{"compound": "Cs2PbCdBr6", "space_group": "P4/mmm", "method": "PET-OMat-S (machine-learned potential)", "conventional cell volume [Å³]": 395.7, "number of atoms in the cell": 10, "volume per atom [Å³]": 39.57}
{"compound": "Fe-Ni compound Fe2Ni", "space_group": "P-3m1, No. 164", "method": "PBE", "unit cell volume (3 atoms) [Å³]": 34.68, "volume per atom [Å³]": 11.56}